Computed values

Crystal; Space group; Functional; n-type conductivity effective mass from HSE06 bands [m_e]
monoclinic BaBr₄Ca; No. 13; a thermal average over PBEsol's bands (fitted to HSE06's); 0.372